With DFT-r2SCAN, we obtain for orthorhombic Cu₃ScO₆ (#65) a mean atoms-in-molecules (AIM) basin volume for Cu of 8.7 Å3, a mean atoms-in-molecules (AIM) basin volume for Sc of 8.3 Å3 and a mean atoms-in-molecules (AIM) basin volume for O of 11.2 Å3. Calculations on orthorhombic TiTaSi₂ (#26) with vdW-DF3-opt1 yield an electronic density of states near the Fermi level (within about 0.2 eV) of 0.533 states/eV per atom. Calculations on hexagonal Mg₃Zn₄ (#176) with DFT-r2SCAN yield an ε_1 at 633 nm of -38 and an ε_2 at 633 nm of 24. With DFT-r2SCAN, we obtain for orthorhombic SrAuIn (#62) a K_0 of 55 GPa. Calculations on monoclinic Co₂Mn₃S₈ (#12) with DFT-r2SCAN yield a net spin moment of 0.00 μ_B/atom. Calculations on tetragonal Sc₃RhGa₂ (#123) with DFT-r2SCAN yield a calculated band gap of 0.00 eV. Calculations on rhombohedral GaAl₄As₃Sb₂ (#160) with PET-OMat-S (machine-learned potential) (remark: without LO-TO splitting) yield a highest phonon wavenumber at q = 0 (without LO–TO splitting) of 357 cm^-1. Calculations on tetragonal ZrNiAg (#129) with DFT-r2SCAN yield a Ni NQCC (absolute value) of 4.24 MHz, a highest pure quadrupole resonance frequency of nickel of 2.12 MHz, a V_zz(Ag) of -5.02 ×10²¹ V/m² and a η_Q(Ag) of 0.00. With r2SCAN+rVV10 shifted to the HSE06 gap, we obtain for monoclinic Cs₆SI₂Cl₂ (#12) a RI (long-wavelength limit) of 1.65, an electronic dielectric constant of 2.73, an index of refraction at 589 nm of 1.70, an optical birefringence (λ → ∞) of 0.024, a birefringence at 589 nm of 0.043 and a photon energy at which the direct absorption coefficient reaches 1 μm⁻¹ of 2.78 eV. Calculations on a Pt substitutional on Rh in tetragonal RhNi₃Al₄ (#123) (1 in every 4 substituted) with DFT-r2SCAN yield a ΔE_sub of 0.31 eV. Calculations on monoclinic ScCrW₄ (#8) with DFT-r2SCAN yield a ρ_calc of 14.57 g/cc, a nearest-neighbor distance averaged over all atoms of 2.658 Å, a lattice parameter along the a axis of 10.10 Å, a cell parameter along the b axis of 3.129 Å, a lattice parameter c of 6.337 Å and an angle between the a and c axes of the conventional cell of 108.7 °. With DFT-r2SCAN, we obtain for orthorhombic Ca₃Pd₂Au₉ (#71) an average net Bader charge per Ca atom of 1.49 e, an average net Bader charge per Pd atom of -0.18 e and an average net Bader charge per Au atom of -0.46 e. With DFT-r2SCAN, we obtain for Sc4RuZn3 (P4/mmm) a K_0 of 95 GPa. Calculations on LaAuIn (P-62m) with DFT-r2SCAN yield a K_0 of 78 GPa. With DFT-r2SCAN, we obtain for tetragonal LaBiCu₂O₂Se₂ (#99) a C11 of 160 GPa, a C12 of 51.9 GPa, a C13 of 56.7 GPa, a C33 of 99.9 GPa, a C44 of 16.7 GPa and a C66 of 39.8 GPa. Calculations on orthorhombic BaYCu₁₀ (#47) with DFT-r2SCAN yield a V_zz(Ba) of 13.8 ×10²¹ V/m², a η_Q(Ba) of 0.03, a Ba NQCC (absolute value) of 79.0 MHz, a highest pure quadrupole resonance frequency of barium of 39.5 MHz, a V_zz(Y) of 6.13 ×10²¹ V/m² and a η_Q(Y) of 0.40.